Calculations on AlNb4Sn (space group I422, tetragonal) with LDA yield a volume of the unit cell (Z = 2) of 212.2 Å³.
With HSE06, we obtain for rock-salt yttrium antimonide (space group Fm-3m, cubic) a volume of the unit cell of 237.4 Å³, a number of atoms in the cell of 8 and a volume per atom of 29.67 Å³.
With PBEsol, we obtain for WC-type NbN (space group P-6m2) a volume of the unit cell of 21.28 Å³ and a number of formula units Z of 1.
With HISS, we obtain for CdMg2Sn2Te5 (space group R3m, rhombohedral) a volume of the unit cell (hexagonal axes) of 1134 Å³, a number of formula units Z of 3 and a volume per atom of 37.81 Å³.
With SevenNet-l3i5 (machine-learned potential), we obtain for CaLaPt (space group Cmcm) a volume of the unit cell of 372.7 Å³ and a number of formula units Z of 4.
With PBEsol, we obtain for Ba2BiCa2SSb (space group I4mm, tetragonal) a volume of the unit cell of 484.5 Å³ and a number of formula units Z of 2.
Calculations on GeSiSn2 (space group R3m, rhombohedral) with RPBE yield a volume of the unit cell (hexagonal axes) of 365.3 Å³, a number of formula units Z of 3 and a volume per atom of 30.44 Å³.
With r2SCAN, we obtain for Ba2SmCu4O8 (space group Cmmm) a volume of the unit cell of 408.9 Å³ and a number of atoms in the cell of 30.
With HSE06, we obtain for Ag2SnY2 (space group P2/m, monoclinic) a volume of the unit cell (5 atoms) of 119.3 Å³.
Calculations on (BrF5)(ClF5) (space group Cm) with r2SCAN+rVV10 yield a volume of the unit cell of 332.2 Å³ and a number of formula units Z of 2.
With PBEsol, we obtain for In2SnTi12Tl (space group P-6m2, hexagonal) a volume of the unit cell (Z = 1) of 279.5 Å³.
Calculations on KCuCl2 (space group P4/mmm) with SevenNet-l3i5 (machine-learned potential) yield a volume of the unit cell (4 atoms) of 96.63 Å³.
Calculations on Cd3Mg2STe4 (space group Cm, monoclinic) with PBEsol yield a volume of the unit cell of 629.1 Å³ and a number of atoms in the cell of 20.
Calculations on In4AsSb3 (space group I-42m) with r2SCAN yield a volume of the unit cell of 535.2 Å³, a number of formula units Z of 2 and a volume per atom of 33.45 Å³.
Calculations on Zr6AlSiC4 (space group P-6m2) with PET-OMat-S (machine-learned potential) yield a volume of the unit cell (Z = 1) of 187.5 Å³.
Calculations on Al4As2CdSb2Se (space group Pm, monoclinic) with TM yield a volume of the unit cell of 522.0 Å³ and a number of atoms in the cell of 20.